First-principles data

wurtz-stannite Cu2MnSiS4 by r2SCAN and PBEsol+U => 11 component of the elastic stiffness tensor in Voigt notation 126 GPa, 12 component of the elastic stiffness tensor in Voigt notation 62.0 GPa, 13 component of the elastic stiffness tensor in Voigt notation 56.2 GPa, 22 component of the elastic stiffness tensor in Voigt notation 118 GPa, 23 component of the elastic stiffness tensor in Voigt notation 53.4 GPa, 33 component of the elastic stiffness tensor in Voigt notation 149 GPa
ilmenite NiTiO3 (R-3) by r2SCAN+U => ΔH_f -2.5 eV per atom [experimental value: formation enthalpy -287.35 kcal/mol, or -2.4921 eV/atom (298 K)]
HgMg3STe3 (P3m1) by HSE12 => calculated VBM–CBM gap 1.6 eV
Th3N4 (R-3m) by revPBE => ΔH_f -1.5 eV per atom [experimental value: formation enthalpy -1298 kJ/mol (298 K)]
CaNaAuGeS4 (C2), -3% biaxial strain parallel to (010) by DFT-PBEsol => average electron effective mass 0.52 mₑ
AgAu12Al6 (R-3) by DFT (r2SCAN) => unscreened Drude ħω_p 4.72 eV, minimum Drude plasma frequency over polarization directions 4.64 eV, plasmonic figure of merit −ε′/ε″ at 633 nm 0.83, absorptance averaged over the solar spectrum in the opaque limit 26 %, luminous transmittance of a 10 nm thick film 24 %, hyperbolic spectral bandwidth Δ(ħω) 0.00 eV
α-Al2O3 (R-3c), vacancy-vacancy pair (Va_O–Va_O) by PBE0 (remark: v_O–v_O(-4) may not be converged; the host may rearrange around v_O–v_O(-4)) => pair binding energy (Va_O′′ + Va_O′′ → (Va_O–Va_O)′′′′, energy cost of separating the pair) 1.12 eV
Mg3Pt2ZnSi2 (P3m1) by rVV10 => ΔH_f -0.5 eV per atom